Simulation summary

| compound | symmetry | system | theory | remark | result |
|---|---|---|---|---|---|
| CaMg14Bi | Amm2, #38 | - | r2SCAN | - | average Bader volume of Ca 15.6 Å3; average Bader volume of Mg 22.1 Å3; average Bader volume of Bi 51.2 Å3 |
| epsilon-titanium dihydride | - | - | r2SCAN | - | worst-axis resistivity scaling figure of merit ρ0 × λ 16.2 ×10⁻¹⁶ Ω m² |
| ScSe(100)/GdGaO3(001) | - | - | r2SCAN+rVV10 | this method failed a lab check: work of separation | interfacial work of separation 2.01 J/m^2 |
| Ba2MnS3 | Pnma, #62 | - | r2SCAN+rVV10 | - | electron effective mass along [010] 0.49 m_e; electron effective mass me* along the a direction 0.67 m_e; electron effective mass along c 0.83 m_e |
| NiS(10-11) on SnS2(0001) | - | - | r2SCAN+rVV10 with HSE06 band edges | this method failed a lab check: a barrier's change between two metals on one substrate | Ec − EF at the interface 0.29 eV; EF − Ev at the interface 1.99 eV |
| Ba2LaZn2TaO8 | P4/mmm, #123 | mobile electrons | r2SCAN + SOC | The undoped crystal's own electrons and holes change the coefficient by 10 μV/K or more up to 10¹⁸ per cm³ at 300 K, up to 10¹⁹ at 600 K and up to 10²⁰ at 900 K, and the second set's often at heavier doping and lower temperature too. Those values hang on the gap, and on giving electrons and holes the same relaxation time. r2SCAN usually makes a gap too narrow. HSE06 gives these bands a gap of 1.27 eV | absolute Seebeck coefficient S(T = 600 K) at doping level N = 1e+18 cm⁻³ -86 μV/K; absolute Seebeck coefficient S(T = 600 K) at doping level N = 1e+19 cm⁻³ -196 μV/K; absolute Seebeck coefficient S(T = 600 K) at doping level N = 1e+20 cm⁻³ -126 μV/K |
| TiSn2O6 | P4_2/mnm, #136 | - | r2SCAN | - | formation energy relative to the convex hull 33 meV/atom; E_coh per atom 5.46 eV per atom; density 6.10 g/cm^3; spin-orbit-corrected formation energy per atom -2.317 eV per atom |
| bilayer with MoSe2 on top of W0.25Mo0.75Te2 | - | - | HSE06 with r2SCAN's spin-orbit shift | - | calculated band gap of the bottom layer 1.33 eV; calculated band gap of the top layer 1.79 eV |
| Pd2AuAl2 | P4/mbm, #127 | - | r2SCAN | - | Pd 4d partial density of states at the Fermi level per eV per Pd atom 0.19; Au 5d partial density of states at the Fermi level per eV per Au atom 0.11; Al 3p partial density of states at the Fermi level per eV per Al atom 0.33 |
| HgCd3Te4 | I-42m, #121 | - | HSE06 + SOC | - | ratio of electrical conductivity to relaxation time at 600 K without doping 0.00069 ×10¹⁸ per Ω m s; ratio of electrical conductivity to relaxation time at 900 K without doping 0.020 ×10¹⁸ per Ω m s |
| Hf(CN2)2 | Pbcn | at 300 K | r2SCAN | - | frequency at 50% cumulative lattice thermal conductivity 43 1/cm; frequency at 90% cumulative lattice thermal conductivity 179 1/cm |
| 9R-BaMnO3 | R-3m | - | r2SCAN+U shifted to the HSE06 gap | - | ordinary refractive index at 589 nm 2.33; refractive index for 589 nm light polarised parallel to the c-axis 2.50 |
| CuAg8 | I4/mmm, #139 | - | r2SCAN | - | interband ε2 averaged over 800–2500 nm 2.6 |
| MnVCl6 | P1 | - | r2SCAN+U+rVV10 | - | Curie temperature TC 48 K; mean-field ordering temperature 150 K; Curie-Weiss temperature θCW 120 K; magnon bandwidth W 65 meV; spin wave stiffness D 26 meV Å²; magnetic exchange stiffness (Aex) 0.33 pJ/m |
| ScAl3(100)/CaCl2(010) | - | - | r2SCAN+rVV10 | this method failed a lab check: work of separation | interfacial work of separation 0.70 J/m^2 |
| Sn2PbSi | P3m1, #156 | at a pressure of 1.5 GPa | HSE06 | - | atomic volume 31.4 Å3/atom |
| C15H15NO3 | P21 | - | r2SCAN+rVV10 | - | nearest-neighbour C–H distance 1.08 Å; nearest-neighbour C–O distance 1.22 Å; nearest-neighbour C–N distance 1.36 Å; nearest-neighbour C–C distance 1.39 Å |
| RbIF6 | R-3m, #166 | - | LDA | - | hole effective mass mh* harmonically averaged over directions 3.410 m_e |
| CsMnScS3 | Cmcm | - | r2SCAN+rVV10 | - | EFG tensor eigenvalue Vzz for Cs 9.16 ×10²¹ V/m²; Cs-site field-gradient asymmetry parameter 0.33; magnitude of the Cs quadrupole coupling constant 0.760 MHz; highest nuclear quadrupole resonance frequency of cesium 0.161 MHz; EFG tensor eigenvalue Vzz for Mn -3.41 ×10²¹ V/m²; Mn-site field-gradient asymmetry parameter 0.35 |
| Tl3BS3 | P2_1/m, #11 | vacancy on the S sublattice, crystallographic site 4f, (x, y, z) = (0.25, 0.59, 0.18) | r2SCAN with HSE06 band edges | further charges may be stable | ZPL position for hole capture by a center of charge 0 1.37 eV; Franck–Condon shift for hole capture at charge 0 0.85 eV; Eem (radiative h⁺ capture, initial charge 0) 0.52 eV; luminescence band width at room temperature for capture of a hole by the defect with charge 0 0.52 eV |
| Eu2NiPdGa4 | Amm2, #38 | - | r2SCAN | - | enthalpy of formation -0.62 eV per atom |
| Sc5Rh4Sn | P4/mmm, #123 | - | r2SCAN | - | calculated band gap in the presence of spin-orbit coupling 0.00 eV |
| ε-Ag2V4O11 | C2/m | Si on V's site, site 4i at 0.37 0 0.58 | r2SCAN with HSE06 band edges | further charges may be stable | Franck–Condon shift for hole capture at charge -1 0.34 eV |
| In7AlP8 | F-43m, #216 | Fe substitutional on In, Wyckoff site 4a, x = 0, y = 0, z = 0 | r2SCAN+rVV10 with HSE06 band edges | - | unpaired electron count at charge 0 5; unpaired electron count at charge -1 4 |
| LaAu3Sc4O12 | Im-3 | - | r2SCAN | - | wavenumber of the highest-lying longitudinal polar phonon 651 1/cm |
| C20H18N4 | P-1, #2 | - | r2SCAN+rVV10 | - | C11 20.9 GPa; C12 13.2 GPa; C13 9.4 GPa; C22 31.2 GPa; C23 17.5 GPa; C33 18.8 GPa |
| Cu2HgSnTe2S2 | Fmm2, #42 | positive charge carriers (holes) | r2SCAN + SOC | The undoped crystal's own electrons and holes change the coefficient by 10 μV/K or more up to 10²⁰ per cm³ at 300 K, up to 10²⁰ at 600 K and up to 10²¹ at 900 K, and the second set's often at heavier doping and lower temperature too. Those values, of which some even have their sign reversed, hang on the overlap, and on giving electrons and holes the same relaxation time. r2SCAN can close a real gap. HSE06 gives these bands a gap of 0.23 eV | maximum S²σ/τ at room temperature 10 ×10¹⁰ W/(m K² s); maximum S²σ/τ at 600 K 30 ×10¹⁰ W/(m K² s); maximum S²σ/τ at 900 K 45 ×10¹⁰ W/(m K² s) |
| La3BSb | Pm-3m, #221 | - | r2SCAN | - | density 6.12 g/cm^3; E_hull (compound itself excluded from the hull) 230 meV/atom; E_coh per atom 4.68 eV per atom; total DOS at the Fermi energy 0.71 per eV per atom |
| LaVO4 | I41/a | - | r2SCAN | - | ε(0) 17.7 |
| Mg4Al | Immm, #71 | - | PET-OMAD-S (machine-learned potential) | - | atomic volume 21.0 Å3/atom |
| Mg2RuGa | P63/mmc | - | vdW-DF2 | - | atomic volume 18.8 Å3/atom |
| Cu2MgSiTe3S | Cm, #8 | electron trapped by its own lattice distortion | r2SCAN+rVV10 | no self-trapped carrier was found | polaron stabilization energy 0.00 eV |